Computed values

compound, space group, functional, remark, result
cubic GePb, F-43m, DFT (LDA), -, cell volume (8 atoms) 250.4 Å³
CuIrO3, Cmmm, DFT-r2SCAN, -, cell volume (Z = 4) 224.4 Å³
zinc-blende InSb, F-43m, DFT-PBEsol, -, cell volume 277.1 Å³; number of atoms in the cell 8
trigonal rubidium hexabromostannate, P-3m1, r²SCAN+rVV10, -, cell volume 298.6 Å³; number of atoms in the cell 9; volume per atom 33.18 Å³
SrIrRhO6, P312, DFT-r2SCAN, -, cell volume 125.2 Å³; number of atoms in the cell 9; volume per atom 13.91 Å³
monoclinic CoGe4Ir2, C2/m, DFT-r2SCAN, -, cell volume 228.2 Å³; number of atoms in the cell 14
monoclinic Nb7V3, C2/m, DFT-HSE06, -, cell volume (20 atoms) 330.6 Å³
NiAs-type PtSb, P63/mmc, DFT-PBE, -, cell volume 85.92 Å³; number of formula units Z 2
rhombohedral Cd3O4Zn, R3m, MACE-MPA-0 (machine-learned potential), -, cell volume (hexagonal axes) 379.1 Å³; number of formula units Z 3; volume per atom 15.79 Å³
C4S6, P21/c, HSE06+D3(BJ), -, cell volume (20 atoms) 373.8 Å³
Li3Rh6Si2Ge, Immm, DFT-PBEsol, -, cell volume (Z = 2) 287.0 Å³; volume per atom 11.96 Å³
hexagonal CaCuMg, P-62m, SevenNet-l3i5 (machine-learned potential), -, cell volume 207.3 Å³; number of formula units Z 3; volume per atom 23.03 Å³
Pb2V2O7, P21/c, r²SCAN+U, -, cell volume (44 atoms) 660.4 Å³
orthorhombic GeMg3O5, Cmcm, DFT-r2SCAN, -, cell volume (36 atoms) 346.0 Å³
TaRuRhPt, Pmmm, DFT-r2SCAN, -, cell volume (4 atoms) 58.96 Å³; volume per atom 14.74 Å³
tetragonal Ga3Nb, I4/mmm, DFT-r2SCAN, -, cell volume (8 atoms) 125.4 Å³; volume per atom 15.67 Å³
L12 Pt3Tm, -, HSEsol, -, cell volume (4 atoms) 64.56 Å³; volume per atom 16.14 Å³
LiSb(BO3)2, Pc, DFT-r2SCAN, -, cell volume (20 atoms) 223.0 Å³; volume per atom 11.15 Å³
orthorhombic FeZn2, Cmcm, DFT-PBEsol, -, cell volume 151.3 Å³; number of atoms in the cell 12
Pb2FeBiO6, Fm-3m, MACE-MPA-0 (machine-learned potential), not the ground state, cell volume (Z = 4) 564.4 Å³
ZrMo2B2, P4/mbm, DFT-r2SCAN, -, cell volume (10 atoms) 124.2 Å³; volume per atom 12.42 Å³
rhombohedral AsGa4NP2, R3m, PET-MAD-S 1.6 (machine-learned potential), -, cell volume (hexagonal axes) 444.3 Å³; number of atoms in the cell 24
triclinic Lu3O7Ta, P1, DFT-HSE06, -, cell volume (22 atoms) 275.7 Å³
bcc lead, -, EAM (force field), -, cell volume (2 atoms) 62.23 Å³